DFT results

film of CaZrO3(010) (Pnma) on MoN(10-10) (P6_3mc) by r2SCAN+rVV10 (remark: it rests on a soft mode; an idealized interface; this method failed its lab check) → relaxed-ion inverse interface capacitance 1.4 m²/F, interface contribution to EOT (relaxed ions) 0.5 Å